MgS2 [R-3m] / PET-OMAD-S (machine-learned potential) / cell volume (hexagonal axes, Z = 3) 181.6 Å³ / volume per atom 20.18 Å³
C14H26AuF6N10Ni2O4P [P-1] / r2SCAN+rVV10 / cell volume V (Z = 1) 654.7 Å³
ScTiAg8 [P4/m] / DFT (PBEsol) / cell volume 167.3 Å³ / number of atoms in the cell 10
thallium indium telluride [I-4m2] / DFT (PBE) / conventional cell volume 291.7 Å³ / number of formula units Z 2 / volume per atom 36.46 Å³
Ga3AlP2Sb2 [Pm] / PET-OMat-S (machine-learned potential) / cell volume V 200.4 Å³ / number of atoms in the cell 8
Ga3AlN2SbP [Cm] / HISS (remark: doubtful: the cell isn't fully relaxed) / volume of the unit cell 264.3 Å³ / number of atoms in the cell 16
In3AlP2SbAs [Cm] / r2SCAN meta-GGA / volume of the unit cell 433.8 Å³ / number of formula units Z 2
Mg2Ga2Se3S2 [P-3m1] / HSE06+D3 / cell volume V 190.5 Å³ / number of formula units Z 1
ZrTiCS [R3m] / PET-MAD-S 1.6 (machine-learned potential) / conventional cell volume (hexagonal axes) 169.7 Å³ / number of formula units Z 3 / volume per atom 14.14 Å³
Pb2HfTiO6 [I4mm] / SevenNet-0 (machine-learned potential) / volume of the conventional unit cell 274.8 Å³ / number of formula units Z 2
LaPtSiGe [Amm2] / r2SCAN meta-GGA / unit cell volume (16 atoms) 326.7 Å³
SrPdAu11 [C2/m] / r2SCAN meta-GGA / unit cell volume (Z = 2) 498.4 Å³ / volume per atom 19.17 Å³
B1 potassium fluoride / DFT (PBEsol) / unit cell volume (8 atoms) 149.7 Å³
YNiGe2 [Amm2] / r2SCAN meta-GGA / cell volume 162.1 Å³ / number of formula units Z 2 / volume per atom 20.26 Å³
ScMnGe [P4/nmm] / DFT (PBEsol) / volume of the unit cell (Z = 2) 96.32 Å³ / volume per atom 16.05 Å³
ScSbS [P4/nmm] / PET-OMat-S (machine-learned potential) / unit cell volume (6 atoms) 132.1 Å³
Zr3Fe8Sn [R3m] / r2SCAN meta-GGA / conventional cell volume (hexagonal axes, Z = 3) 533.2 Å³
TaNb5C6 [R32] / DFT (PBEsol) / volume of the conventional unit cell (hexagonal axes) 464.6 Å³ / number of formula units Z 3 / volume per atom 12.91 Å³
Sr2Cu4AsP3 [P-4m2] / r2SCAN meta-GGA / volume of the unit cell 172.1 Å³ / number of formula units Z 1
Ge2MnTe4 [R-3m] / rev-vdW-DF2 / conventional cell volume (hexagonal axes, 21 atoms) 567.2 Å³
Sr2Si5N8 [Pmn21] / PBE+D3 / unit cell volume (30 atoms) 363.6 Å³
lithium metatantalate [Pm-3m] / BLYP / volume of the conventional unit cell (Z = 1) 63.28 Å³
Ba3In2O6 [I4/mmm] / MACE-MPA-0 (machine-learned potential) / unit cell volume (Z = 2) 398.3 Å³ / volume per atom 18.11 Å³
Pb2H2O2ClBr [P3m1] / OFR2 / unit cell volume (Z = 1) 151.5 Å³